Task: estimate the r2SCAN result for the Mg-Hf-Zr-Ir compound MgHf₂ZrIr₄ (R3̄m, No. 166).
Answer: mean imaginary part of the interband dielectric function from 800 to 2500 nm 23

Q: What does r2SCAN+rVV10 give for amorphous Zn49Mg26Al18Ga7 oxide (remark: a learned potential made the glass)?
A: The harmonic lattice specific heat C_V at 500 K is 0.713 J/g·K and the harmonic lattice specific heat C_V at 600 K is 0.738 J/g·K.

Q: What does r2SCAN give for the gallium titanium oxide Ga₄TiO₈ (C2/m, No. 12)?
A: The electron occupation of the 4s subshell per gallium atom is 0.5, the centroid of the occupied Ga 4s PDOS (E_VBM = 0) is -5.71 eV, the electron occupation of the 4p subshell per gallium atom is 0.7, the centroid of the occupied Ga 4p PDOS (E_VBM = 0) is -3.51 eV, the electron occupation of the 3d subshell per titanium atom is 1.9 and the centroid of the occupied Ti 3d PDOS (E_VBM = 0) is -3.06 eV.

Q: What does r2SCAN give for the Y-Pd-Pt compound Y₂PdPt (P2₁/m, No. 11)?
A: The reflectance (λ = 450 nm) is 46 %, the reflectance (λ = 550 nm) is 47 %, the reflectance (λ = 633 nm) is 47 % and the reflectance (λ = 650 nm) is 46 %.

Task: estimate the r2SCAN result for the Ca-Mg-In compound Ca₂Mg₁₂In₇ (P3̄, No. 147).
Answer: electron occupation of the 5s subshell per indium atom 1.6, centroid of the occupied In 5s PDOS (E_F = 0) -5.72 eV, electron occupation of the 5p subshell per indium atom 3.6 and centroid of the occupied In 5p PDOS (E_F = 0) -2.21 eV

Q: What does r2SCAN+rVV10 with HSE06 band edges give for lead bromide (001) on a MgB₉N(0001) substrate?
A: The valence-band offset (PbBr₂ minus MgB₉N) is -1.84 eV and the conduction-band offset (PbBr₂ minus MgB₉N) is -0.677 eV.

Q: What does r2SCAN give for the Hf-Pd-Ga compound HfPdGa₂ (Pnma, No. 62)?
A: The reflectance (λ = 450 nm) is 53 %, the reflectance (λ = 550 nm) is 58 %, the reflectance (λ = 633 nm) is 54 % and the reflectance (λ = 650 nm) is 54 %.

Task: estimate the r2SCAN+rVV10 result for Fm-3m BaF2(111) on Pm-3m Na3OCl(100), fit 3.
Answer: work of interfacial separation 0.558 J/m^2, minimum atom–atom distance between film and substrate 2.20 Å and interfacial dipole -0.0721 eV